DFT results

Compound  Symmetry  Method  Result
SrCaAg2O4  P-1, No. 2  DFT (LDA)  cell volume V 108.8 Å³; number of formula units Z 1; volume per atom 13.60 Å³
MgHg3S3Se  R3m, No. 160  DFT-r2SCAN  cell volume V (hexagonal axes) 624.0 Å³; number of formula units Z 3; volume per atom 26.00 Å³
Co2Mn(PO4)2  P21/c, No. 14  r2SCAN+U  cell volume V (Z = 2) 332.3 Å³
CoNi3Pt2  Pm, No. 6  DFT-r2SCAN  cell volume V 74.88 Å³; number of atoms in the cell 6
LiAgPbSe2  P2/c  DFT-HSE06  cell volume V 249.2 Å³; number of formula units Z 2
Zr2Co2Zn  C2/m  PET-OMat-S (machine-learned potential)  cell volume V 158.8 Å³; number of atoms in the cell 10
TaNbCo3Cu  R3m, No. 160  HSE12s  cell volume V (hexagonal axes, Z = 3) 229.9 Å³
ZrPdZn2  Imm2, No. 44  DFT-r2SCAN  cell volume V (Z = 2) 128.5 Å³; volume per atom 16.06 Å³